According to r2SCAN+U+rVV10, CuPt3O8 [R-3m] has a minimum Pt–O interatomic distance of 1.99 Å and a minimum Cu–O interatomic distance of 2.03 Å.
According to r2SCAN+SOC, hole-type charge carriers in Ag2SiTe3 [#36] (remark: The undoped crystal's own electrons and holes change the coefficient by 10 μV/K or more up to 10¹⁹ per cm³ at 900 K, and the second set's often at heavier doping and lower temperature too. Those values hang on the gap, and on giving electrons and holes the same relaxation time. r2SCAN usually makes a gap too narrow. HSE06 gives these bands a gap of 1.12 eV) has a Seebeck coefficient α for a doping density of 1e+18/cm³ at 600 K of 592 uV/K, a Seebeck coefficient α for a doping density of 1e+19/cm³ at 600 K of 399 uV/K, a Seebeck coefficient α for a doping density of 1e+20/cm³ at 600 K of 220 uV/K and a Seebeck coefficient α for a doping density of 1e+21/cm³ at 600 K of 76 uV/K.
At the r²SCAN level, PtCdF6 [#163] shows a minimum Pt–F interatomic distance of 1.94 Å and a minimum Cd–F interatomic distance of 2.23 Å.
According to r2SCAN+rVV10, Sn4Se3S [Pmn21] has an energy above the convex hull of 56 meV per atom, a cohesive energy per atom of 3.56 eV atom⁻¹, a crystallographic density Dx of 5.71 g/cm3 and a ΔEf with SOC of -0.423 eV atom⁻¹.
According to r2SCAN+rVV10 with HSE06 band edges, CaO(100) (Fm-3m) on MoSe2(0001) (P63/mmc) has a valence band offset of CaO with respect to MoSe2 of -0.318 eV and a conduction band offset of CaO with respect to MoSe2 of 3.59 eV.
According to r2SCAN and HSE06, CoZnON [#129] has an ion-clamped dielectric constant of 6.30, a vibrational part of the static dielectric constant of 5.77, a refractive index n of 2.51, an optical anisotropy Δn of 0.250, a below-bandgap Fresnel reflectance of 0.185 and an electronic polarizability of 7.22 Å³ per formula unit.
At the HSE06+SOC level, hole-type charge carriers in AlCdCuTe3 [#8] shows a maximum PF/τ at 300 K with a Seebeck coefficient of at least 100 μV/K in magnitude of 4.7 ×10¹⁰ W/(m K² s).
According to r2SCAN+rVV10 and r2SCAN, Ca6Sb2AsP [#14] has a frequency of the strongest IR mode of 285 cm⁻¹, an integrated molar absorption coefficient of the strongest IR band of 551 km/mol, a ΣI_IR of 3966 km/mol and an ωLO,max of 321 cm⁻¹.
According to DD-r2SCANH, SrBa2SO6 [#225] has a calculated minimum direct band gap of 6.669 eV.
According to r²SCAN, Mg3PtO8B2 [#12] (calculated at 600 K) has a κL ∥ a (within one 100 nm grain) of 2.9 W/m·K, an intragranular κ_lat along the b axis (grain size 100 nm) of 14 W/m·K and a phonon thermal conductivity in the c direction inside one 100 nm grain of 6.8 W/m·K.
At the r2SCAN+U and PBEsol+U level, IrFeSrO6 [#149] (remark: signs depend on the cell's orientation) shows a piezoelectric constant e14 of -0.35 C/m2 and a piezoelectric constant e22 of -0.22 C/m2.
According to r2SCAN+rVV10, LiSnBr3 [Cmc21] has an effective mass of electrons along the crystallographic a axis of 0.32 m0, a conduction-band effective mass along b of 2.6 m0 and an electron effective mass along c of 7.2 m0.
According to r2SCAN+rVV10, UPdCl6 [#12] has a cell volume per atom of 26.0 Å^3/atom.
According to r²SCAN, Al6Ag2Cu [#71] has an electronic density of states at the Fermi level N(EF) of 0.28 per eV per atom.
At the r2SCAN+rVV10 level, amorphous indium gallium oxide (Ga/(In+Ga) = 0.43) (remark: a learned potential made the glass) shows a mass density ρm of 6.22 g/cm3.
According to r2SCAN+rVV10, amorphous Zr76Al24 oxide (remark: a learned potential made the glass) has a harmonic specific heat at 500 K of 0.597 J/(g K) and a harmonic specific heat at 600 K of 0.619 J/(g K).
At the r2SCAN+rVV10 level, a Cr(110)/TiSi-ended Ti5Si3(10−11) stack shows an interface separation energy of 3.46 J/m2, a work of adhesion (capped at twice the metal surface energy) of 3.46 J/m2, an angle of contact of 84 deg and an equilibrium interfacial distance d0 of 1.86 Å.
At the r2SCAN+U level, PuYSr2O6 [#14] shows a formation energy from the elements of -3.41 eV atom⁻¹.
At the r²SCAN level, NiMg11La [#12] shows a formation energy from the elements of -0.06 eV atom⁻¹.
At the r²SCAN level, PtErF7 [#14] shows a ratio of bulk to shear moduli (K/G) of 1.73, a longitudinal sound velocity vL of 4.03 km/s, a S-wave velocity VS of 2.30 km/s, an average speed of sound of 2.56 km/s, a TD of 319 K and a minimal lattice thermal conductivity (k_min) of 0.84 W/m·K.
At the r2SCAN+rVV10 level, TaBr2Cl2 [#71] shows a minimum Ta–Cl interatomic distance of 2.31 Å and a minimum Ta–Br interatomic distance of 2.56 Å.
At the r2SCAN with HSE06 band edges level, As on the Se site in Ag2SiSe3 [#14] (Wyckoff position 4e at (0.34, 0.18, 0.02)) shows a charge-state transition level (0/1-) referenced to the VBM of 0.71 eV and a charge-state transition level (0/1-) under the CBM of 0.97 eV.
According to HSE06+SOC, hole-type charge carriers in ordered GeTe0.5S0.5 [#11] has a Seebeck coefficient α for a doping density of 1e+18/cm³ at 600 K of 600 uV/K, a Seebeck coefficient α for a doping density of 1e+19/cm³ at 600 K of 408 uV/K, a Seebeck coefficient α for a doping density of 1e+20/cm³ at 600 K of 245 uV/K and a Seebeck coefficient α for a doping density of 1e+21/cm³ at 600 K of 95 uV/K.
According to r²SCAN, P on the Si site complexed with Ti on the Si site in beta-Si3N4 [#176] (remark: some electrons of P_Si–Ti_Si(-4) may be the host's own; P_Si–Ti_Si(-4) may not be converged; some electrons of P_Si(-3) may be the host's own) has an E_bind (> 0 is attractive) for P_Si′′′ + Ti_Si′ ⇌ (P_Si–Ti_Si)′′′′ of -0.76 eV.
According to HSE, SnSe15O32 [#8] (carriers: electrons) has a smallest vertical energy difference, up to 5 eV, between the electron band and the next band near the conduction band edge in HSE06 of 0.60 eV.
At the r2SCAN+U level, FeSb3P4O16 [#6] shows an average QTAIM charge of Fe of 2.02 e, an average QTAIM charge of Sb of 2.14 e, an average QTAIM charge of P of 3.87 e and an average QTAIM charge of O of -1.50 e.
According to r2SCAN+U+rVV10, Fe2KRbCl8 [#12] has an effective mass of electrons normal to the (100) plane of 34 m0 and an electron effective mass along c of 49 m0.
At the r²SCAN level, the (201) surface plane of Sr-gehlenite (Al2Sr2SiO7) [#113] shows an E_surf of 1.06 J/m2.
At the r²SCAN level, SnPd6SbTe [#107] shows an imaginary part of the interband dielectric function at 0.5 eV of 67, an imaginary part of the interband dielectric function at 0.75 eV of 48, an imaginary part of the interband dielectric function at 1 eV of 50, an imaginary part of the interband dielectric function at 1.25 eV of 42, an imaginary part of the interband dielectric function at 1.5 eV of 38 and an imaginary part of the interband dielectric function at 2 eV of 19.
According to r2SCAN+rVV10, ZrSnSe3S [Pmn21] has a Zr-site Vzz of 5.41 ×10²¹ V/m², an electric field gradient asymmetry η at the zirconium nucleus of 0.09, an absolute value of the nuclear quadrupole coupling constant of zirconium of 23.0 MHz, a highest pure quadrupole resonance frequency of zirconium of 6.90 MHz, a Sn-site Vzz of 6.77 ×10²¹ V/m² and an electric field gradient asymmetry η at the tin nucleus of 0.02.
At the PET-OMat-S (machine-learned potential) level, ordered W0.25Mo0.75 [#10] shows a frequency of the lowest Γ-point optical mode (negative values denote imaginary frequencies) of 133.8 cm⁻¹.
At the r2SCAN+rVV10 level, C9H15ClN2O3 [P21] shows a K0 of 16 GPa.